{"compound": "Li4 Mg1 N6 Si2 Sr2", "space_group": "C2/m", "method": "Boltzmann equation in r2SCAN", "wave-like tunneling fraction of the lattice thermal conductivity at 300 K from the Boltzmann transport equation with r2SCAN [%]": 17.00, "r2SCAN Boltzmann-transport lattice thermal conductivity anisotropy (highest/lowest direction) at 300 K": 1.66, "smallest principal value of the lattice thermal conductivity tensor at 300 K from the Boltzmann transport equation with r²SCAN [W/mK]": 2.24, "mean phonon Γ/ω (r2SCAN, 300 K) [%]": 4.8, "κl,avg at T = 300 K (r²SCAN) [W/mK]": 2.75}
{"compound": "H1 Se2 Sn1", "space_group": "Pm", "method": "r2SCAN+rVV10 shifted to the HSE06 gap", "refractive index along the b axis at 589 nm": 2.66, "index of refraction at 589 nm for light polarized 15° from the c-axis": 2.69, "refractive index for 589 nm light polarised at an angle of 13° to the a-axis": 3.02}
{"compound": "Al1 Co1 Rh2", "space_group": "Fm-3m", "method": "SevenNet-l3i5 (machine-learned potential)", "cell volume per atom [Å³/atom]": 13}
{"compound": "Mg2Zn2Ga7", "space_group": "C2/m", "method": "r²SCAN", "remark": "metallic, and in good metals electrons carry most of the heat", "B/G ratio": 2.83, "speed of longitudinal sound waves [km/s]": 3.92, "transverse elastic wave velocity vt [km/s]": 1.92, "vm [km/s]": 2.16, "TD [K]": 243, "amorphous limit of the lattice thermal conductivity [W/mK]": 0.62}
{"compound": "As2 O6 Sr1", "space_group": "P-31m", "method": "TASK", "computed band gap Eg [eV]": 5.4}
{"compound": "Cl6 Na1 Pb1 Tl1", "space_group": "P-31c", "method": "r2SCAN+rVV10", "computed minimum direct band gap [eV]": 2.44, "computed band gap in the presence of spin-orbit coupling [eV]": 2.39}
{"compound": "Ac5Pd2O12", "space_group": "C2/m", "method": "HSE", "largest magnitude of the magnetisation integrated over one O-centred atomic sphere [μ_B]": 0.14, "largest magnitude of the magnetisation integrated over one Pd-centred atomic sphere [μ_B]": 0.12}
{"compound": "F9 Na1 Pb2 Rb3", "space_group": "P-3m1", "method": "r²SCAN", "absorption cross section per unit volume of a small sphere in water from 400 to 700 nm [μm²/μm³]": 3.0, "absorption cross section per unit volume of a small sphere in water from 700 to 1350 nm [μm²/μm³]": 5.6}
{"compound": "F6 Fe1 Mg2", "space_group": "P4_2/mnm", "system": "at 600 K", "method": "r2SCAN+U", "lattice thermal conductivity along the a axis [W/mK]": 4.8, "κ_lat (b axis) [W/mK]": 4.8, "lattice thermal conductivity along the c axis [W/mK]": 5.5}
{"compound": "Ir3 Mn1", "space_group": "P6_3/mmc", "method": "r²SCAN", "maximum local magnetic moment [μ_B]": 3.33, "spontaneous magnetization [T]": 0.00, "magnitude of the spin polarization at the Fermi level [%]": 0.00, "E(lowest non-FM order) − E(FM) [meV per magnetic atom]": -98}
{"compound": "TaVPd6", "space_group": "P4/mmm", "system": "Hf substituting for Ta, 1 in 4", "method": "GGA-PBEsol", "remark": "doubtful: the average over energy may be far from the value at the Fermi level itself, and can even change the other way", "spin polarization ratio near the Fermi energy [%]": 82.84}
{"compound": "Cd1 Mg3 Se4(100)", "space_group": "P-43m", "system": "a half layer of Mg termination above 2 Se, from the bulk band edges", "method": "r2SCAN+rVV10", "surface ionization potential [eV]": 5.8}